Simulation summary

SbOF3 (P-1), 121Sb Mössbauer spectrum by r2SCAN+rVV10 → average isomer shift relative to InSb 8.79 mm/s
AgSb2S4 (C2/c), 121Sb Mössbauer spectrum by r2SCAN → average isomer shift relative to InSb -6.54 mm/s